Simulation summary

r2SCAN run on NbInS2 (R-3m) finished: unit-cell volume (hexagonal axes, Z = 3) = 257.8 Å³
GFN1-xTB (tight binding) run on W4S5Se3 (Cm) finished: unit cell volume = 422.3 Å³, number of formula units Z = 2, volume per atom = 17.60 Å³